Computed values

compound & space group & theory & result \\
\hline
HfAg & No. 129 & DFT (LDA) & conventional cell volume (4 atoms) 72.61 Å³ \\
SrGa$_{2}$O$_{4}$ & No. 227 & DFT-r2SCAN & cell volume V 702.9 Å³; number of formula units Z 8; volume per atom 12.55 Å³ \\
CeNi2Al3 & P6/mmm & r²SCAN+rVV10 & volume of the unit cell 95.58 Å³; number of atoms in the cell 6 \\
Ni5AlSe2 & I4/mmm & rVV10 & conventional cell volume 240.3 Å³; number of formula units Z 2 \\
Ca$_{2}$Rh$_{2}$In & No. 15 & DFT-r2SCAN & conventional cell volume (Z = 4) 444.0 Å³; volume per atom 22.20 Å³ \\
SnSeS & No. 10 & r²SCAN+rVV10 & unit-cell volume 148.5 Å³; number of atoms in the cell 6 \\
Cr8Os & I4/mmm & DFT-r2SCAN & cell volume V 209.0 Å³; number of formula units Z 2 \\
NbNSe & Pmmn & DFT-r2SCAN & unit cell volume (Z = 2) 116.1 Å³ \\
Cu$_{3}$Te$_{2}$ & No. 99 & r²SCAN+rVV10 & unit-cell volume 96.15 Å³; number of atoms in the cell 5 \\
CoCu & P-3m1 & MACE-MPA-0 (machine-learned potential) & cell volume 45.65 Å³; number of atoms in the cell 4; volume per atom 11.41 Å³ \\
Sm$_{2}$Mg$_{3}$Cd & No. 123 & DFT-r2SCAN & unit cell volume (6 atoms) 158.4 Å³ \\
Zn$_{3}$Y$_{6}$Al$_{2}$In & No. 71 & PET-OMat-S (machine-learned potential) & unit cell volume (24 atoms) 570.3 Å³ \\